{"formula": "AuPd₂Pt", "sg": "P4/mmm", "case": "+3% equibiaxial strain in (001)", "xc": "DFT-LDA", "density of states within about 0.2 eV of the Fermi level [states/eV per atom]": 1.389, "mean Fermi velocity [10⁵ m/s]": 2.872, "mean in-plane stress, positive in tension [GPa]": 3.835}
{"formula": "Ag₂Cs₂S₄Ti", "sg": "P4₂/mcm", "xc": "r2SCAN+rVV10 and r2SCAN", "mean longitudinal polar phonon [meV]": 19}
{"formula": "spinel Fe₂MnO₄", "sg": "Fd3̄m", "case": "T = 600 K", "xc": "r2SCAN+U", "lattice thermal conductivity [W/(m K)]": 7.9, "isotopically pure lattice thermal conductivity [W/(m K)]": 7.9, "lattice thermal conductivity in 100 nm grains [W/(m K)]": 5.0, "lattice thermal diffusivity [mm²/s]": 2.2, "isochoric heat capacity [MJ/(m³ K)]": 3.50, "heat capacity weighted anharmonic linewidth percent of frequency": 4.5}
{"formula": "YAB (Al₃B₄O₁₂Y)", "sg": "R32", "xc": "r2SCAN meta-GGA", "mean phonon frequency (Y) [cm-1]": 171, "mean phonon frequency (Al) [cm-1]": 421, "mean phonon frequency (B) [cm-1]": 918, "mean phonon frequency (O) [cm-1]": 552}
{"formula": "SmMg2H7", "sg": "P41212", "case": "at 300 K", "xc": "r2SCAN meta-GGA", "lattice thermal conductivity [W/(m K)]": 2.1, "isotopically pure lattice thermal conductivity [W/(m K)]": 2.2, "lattice thermal conductivity in 100 nm grains [W/(m K)]": 1.8, "lattice thermal diffusivity [mm²/s]": 1.0, "isochoric heat capacity [MJ/(m³ K)]": 2.04, "heat capacity weighted anharmonic linewidth percent of frequency": 4.8}
{"formula": "Nb5Ir", "sg": "Cmmm", "xc": "r2SCAN meta-GGA", "electrons per atom (filled shells, Nb 4d)": 4.2, "band centre from the Fermi level (filled shells, Nb 4d) [eV]": -2.05, "electrons per atom (filled shells, Ir 5d)": 7.8, "band centre from the Fermi level (filled shells, Ir 5d) [eV]": -3.61}
{"formula": "LaSnTi₂", "sg": "Cmcm", "xc": "r2SCAN meta-GGA", "formation energy [eV/atom]": -0.43}
{"formula": "BaCaMnS₃", "sg": "Pnma", "xc": "r2SCAN meta-GGA", "volume [Å³/atom]": 24.5}
{"formula": "GdLa₁₅O₂₄", "sg": "C2", "case": "(110) slab, O-terminated, with LaO beneath, from the bulk band edges", "xc": "HSE06 hybrid DFT", "surface electron affinity [eV]": 0.21}
{"formula": "Ag₂Br₈CsMo", "sg": "P1̄", "xc": "r2SCAN+U+rVV10", "electron density of states mass [m_e]": 2.7, "effective density of conduction states at 300 K [per cm³]": 1.1e+20, "distance to the next conduction band of its spin [eV]": 2.81, "distance to the conduction bottom of the other spin [eV]": 0.01, "hole mass [m_e]": 2.8, "hole density of states mass [m_e]": 3.5}
{"formula": "B₂BaPt₂", "sg": "I4/mmm", "case": "(101) slab", "xc": "DFT-LDA", "work function [eV]": 4.69}
{"formula": "FrHgPuSe₃", "sg": "Cmcm", "xc": "r2SCAN+rVV10 shifted to the HSE06 gap", "calculated onset above band gap [eV]": 0.15, "onset of direct absorption at 10 per μm [eV]": 2.22, "direct absorption at 589 nm [per μm]": 2.2, "efficiency of an ideal solar cell 0.5 μm thick by direct absorption [%]": 23.7}
{"formula": "Ni₂PdSc", "sg": "P4/mmm", "xc": "r2SCAN meta-GGA", "log moment slope with log volume": 1.32, "hydrostatic bulk modulus [GPa]": 160}
{"formula": "GaNi₆Ru", "sg": "Fmmm", "xc": "r2SCAN meta-GGA", "unscreened plasma energy of free electrons [eV]": 4.04, "least unscreened plasma energy over polarisations [eV]": 3.53, "plasmonic quality −ε1/ε2 at 633 nm": 0.49, "sunlight absorbed by an opaque piece [%]": 31, "daylight through a 10 nm film [%]": 18, "width of hyperbolic range [eV]": 0.00}
{"formula": "K₂NO₂P", "sg": "Cmcm", "xc": "HSE06 hybrid DFT", "calculated band gap [eV]": 4.54}
{"formula": "Al₂Co₃Cu", "sg": "P4mm", "case": "-3% equibiaxial strain in (001)", "xc": "r2SCAN meta-GGA", "net magnetic moment [μB/atom]": 0.50}
{"formula": "CaMo₂O₄", "sg": "Fd3̄m", "xc": "r2SCAN+U", "highest phonon frequency [cm-1]": 615, "highest longitudinal phonon frequency at gamma [cm-1]": 615, "mean phonon frequency [cm-1]": 340, "Debye temperature of the mean phonon frequency [K]": 653, "widest phonon gap [cm-1]": 38, "zero point energy [meV/atom]": 63.3}
{"formula": "AlAu₃Mn₂", "sg": "P4mm", "xc": "r2SCAN meta-GGA", "density of states within about 0.2 eV of the Fermi level [states/eV per atom]": 0.245, "spin polarisation near the Fermi level [%]": -2.85, "largest spin moment on one atom [μB]": 4.223}
{"formula": "Mg4STe3", "sg": "Cm", "xc": "DFT (PBEsol)", "calculated smallest direct gap [eV]": 1.865}
{"formula": "AgP₂S₆Y", "sg": "P3̄1c", "xc": "r2SCAN+rVV10", "mean on site force constant (Ag) [N/m]": 15, "mean on site force constant (Y) [N/m]": 142, "mean on site force constant (P) [N/m]": 373, "mean on site force constant (S) [N/m]": 150}
{"formula": "CuMg₄", "sg": "I4/m", "xc": "r2SCAN meta-GGA", "volume [Å³/atom]": 19.4}
{"formula": "LiO₈W₂Yb", "sg": "P2/c", "xc": "r2SCAN meta-GGA", "hole mass (at 8° from the normal to the ab plane) [m_e]": 24, "hole mass (along b) [m_e]": 25}
{"formula": "Cd₃HgS₄", "sg": "P4̄3m", "case": "Li_Cd defect, growth conditions most conducive to defect formation", "xc": "r2SCAN+rVV10 with HSE06 band edges", "formation energy with Fermi level in mid gap [eV]": 0.46}
{"formula": "beta-GaS", "sg": "P6₃/mmc", "case": "F_S defect", "xc": "HSE06 hybrid DFT", "transition level above valence band (+1/0) [eV]": 1.29, "transition level below conduction band (+1/0) [eV]": 1.11, "transition level above valence band (0/-1) [eV]": 1.40, "transition level below conduction band (0/-1) [eV]": 1.00}